DFT results

orthorhombic CuPtIrHf in Pmmm, orthorhombic by r2SCAN → states at the Fermi level 0.18 per eV per atom
triclinic Cu₂Te₂Se in P1̄, triclinic by r2SCAN → states at the Fermi level 0.22 per eV per atom
Cu3Bi in Pm-3m by r2SCAN → states at the Fermi level 0.28 per eV per atom
monoclinic Ga₆PtNi in C2/m, monoclinic by r2SCAN → states at the Fermi level 0.35 per eV per atom
tetragonal ZnFeY₂C in P4/mmm, tetragonal by r2SCAN → states at the Fermi level 0.58 per eV per atom
orthorhombic AlCo₆Sc₅ in Cmmm, orthorhombic by r2SCAN → states at the Fermi level 0.25 per eV per atom
orthorhombic Ni₃Mg₂Si₅ in Cmc2₁, orthorhombic by r2SCAN → states at the Fermi level 0.25 per eV per atom
K3La2ThS6 in C2/m by r2SCAN+rVV10 → states at the Fermi level 0.40 per eV per atom
tetragonal Pt₅Y₄Ca in P4/mmm, tetragonal by r2SCAN → states at the Fermi level 0.48 per eV per atom
tetragonal ZnWNbTi in P4mm, tetragonal by r2SCAN → states at the Fermi level 0.87 per eV per atom
tetragonal SnNb₂Ti in P4/mmm, tetragonal by r2SCAN → states at the Fermi level 0.68 per eV per atom
orthorhombic MgSb₃ in Cmcm, orthorhombic by r2SCAN+rVV10 → states at the Fermi level 0.56 per eV per atom
tetragonal Pt₄Ca₂Ge₃Sb in P4̄m2, tetragonal by r2SCAN → states at the Fermi level 0.39 per eV per atom
hexagonal MnTaSi in P6̄2m, hexagonal by r2SCAN → states at the Fermi level 0.50 per eV per atom
monoclinic Al₃WTi₆ in P2₁/m, monoclinic by r2SCAN → states at the Fermi level 0.62 per eV per atom
Pt2MnAl in P4/mmm by r2SCAN → states at the Fermi level 0.18 per eV per atom